Task: estimate the r2SCAN result for KHfO(AsO4) (space group C2/c, monoclinic).
Answer: b-axis electron effective mass 0.46 m0, effective mass of electrons at an angle of 15° to the normal of the (100) plane 0.50 m0 and effective mass of electrons at an angle of 15° to the crystallographic c axis 0.71 m0

Task: estimate the r²SCAN+rVV10 result for KPu4S8 (space group C2/m, monoclinic).
Answer: calculated band-gap energy (incl. SOC) 0.00 eV

Q: What does r²SCAN+rVV10 give for CsI2Br (cesium bromodiiodide) (space group Pnma, orthorhombic)?
A: The Pugh's ductility index (B/G) is 1.97, the longitudinal wave speed cL is 2.10 km s⁻¹, the transverse speed of sound is 1.15 km s⁻¹, the mean sound velocity vm is 1.29 km s⁻¹, the Debye temperature (ΘD) is 110 K and the minimum lattice contribution to the thermal conductivity is 0.20 W/(m·K).

Task: estimate the r²SCAN+rVV10 result for TlIn5Se7 (space group P21/m, monoclinic).
Answer: E above hull 0.0 meV/atom, E_coh 3.33 eV/atom, calculated density 6.54 g/cm3 and formation energy E_f calculated with spin–orbit coupling (SOC) -0.663 eV/atom

Task: estimate the r2SCAN result for the (11-20) LaRhSn surface (space group P-62m, hexagonal) (La termination above 3 Rh and, on the other side, 2 La termination above Sn).
Answer: surface energy averaged over both terminations 1.18 J/m² and mean tensile surface stress averaged over in-plane directions 1.3 N/m

Q: What does r²SCAN shifted to the HSE06 gap give for BaCuO2 (barium cuprate) (space group Cmcm, orthorhombic)?
A: The refractive index na at 589 nm is 2.13, the nb(589 nm) is 1.96 and the index of refraction along c at a wavelength of 589 nm is 2.18.

Task: estimate the HSE06 + SOC result for free holes in PtS2 (platinum disulfide) (space group R-3m, rhombohedral).
Answer: thermopower at 300 K for a doping level of 1e+18 cm⁻³ 659 μV K⁻¹, thermopower at 300 K for a doping level of 1e+19 cm⁻³ 461 μV K⁻¹, thermopower at 300 K for a doping level of 1e+20 cm⁻³ 263 μV K⁻¹ and thermopower at 300 K for a doping level of 1e+21 cm⁻³ 75 μV K⁻¹

Task: estimate the r2SCAN result for SrZnSi2 (space group Cmcm, orthorhombic).
Answer: modulus of rigidity (G) 40.3 GPa, Young's modulus E 100 GPa, Poisson ratio 0.24, calculated density 4.22 g/cm3 and bulk modulus 63.0 GPa